Computed values

formula  space group  case  method  remark  result
La$_{2}$Ir$_{4}$Ga$_{3}$Sb (lanthanum iridium gallium antimonide)  P-4m2, #115  -  DFT (r2SCAN)  -  bulk elastic modulus 144 GPa
K$_{5}$AuCl$_{4}$ (potassium gold chloride)  C2/m, #12  -  hybrid DFT (HSE06)  -  lattice parameter a 15.16 Å; lattice parameter b 4.531 Å; c-axis length 11.21 Å; theoretical density 2.650 g/cc; mean nearest-neighbour distance 3.167 Å; lattice parameter β (conventional cell) 119.7 degrees
WMoSe4  Cm  at 4 GPa  HSE06+D3  without LO-TO splitting  highest Γ-point phonon frequency 364 cm-1
intermetallic SrNi$_{3}$Ga$_{2}$  P6/mmm, #191  -  DFT (r2SCAN)  -  Sr 4d partial density of states at the Fermi level per eV per Sr atom 0.12; Ni 3d partial density of states at the Fermi level per eV per Ni atom 0.25; Ga 4s partial density of states at the Fermi level per eV per Ga atom 0.032; Ga 4p partial density of states at the Fermi level per eV per Ga atom 0.22